Computed values

| Formula | Space group | Functional | Result |
|---|---|---|---|
| SrScCuS3 | No. 63 | PBE | conventional cell volume 487.6 Å³; number of atoms in the cell 24 |
| Zn2V2O7 | P-1 | r2SCAN | conventional cell volume (22 atoms) 257.8 Å³ |
| SbBiN2O | No. 9 | PBEsol | conventional cell volume 318.1 Å³; number of atoms in the cell 20 |
| Li2PdAl | No. 216 | HSE06 | conventional cell volume 223.7 Å³; number of formula units Z 4; volume per atom 13.98 Å³ |
| Ba2SnPbO6 | No. 123 | SevenNet-0 (machine-learned potential) | conventional cell volume 156.1 Å³; number of atoms in the cell 10 |
| Cs4ICl3 | Im-3m | LDA | conventional cell volume (16 atoms) 555.3 Å³; volume per atom 34.71 Å³ |
| HgS (mercury sulfide) | No. 70 | r2SCAN+rVV10 | conventional cell volume (32 atoms) 1083 Å³; volume per atom 33.84 Å³ |
| Ag3In2I5 | No. 12 | PET-MAD-S 1.6 (machine-learned potential) | conventional cell volume (Z = 2) 667.2 Å³ |